compound, symmetry, functional, remark, result
Sc2HfB6, "P6/mmm, hexagonal", r2SCAN, -, cell volume V 89.73 Å³; number of formula units Z 1; volume per atom 9.970 Å³
NaLaOsH6, "F-43m, cubic", r2SCAN+rVV10+SOC, -, cell volume V (36 atoms) 388.1 Å³
cupric oxide, "Fm-3m, cubic", PBE, doubtful, cell volume V (8 atoms) 76.54 Å³
CuAlSiTe4, "I-4, tetragonal", r2SCAN+rVV10, -, cell volume V (14 atoms) 398.7 Å³